First-principles data

## Ag₂F₅ (space group P1̄, No. 2), F 1s core level, reference: LiF, in space group 225
r2SCAN results
binding energy shift: -0.12 eV
initial state part of the shift: 2.68 eV
screening part of the shift: -2.80 eV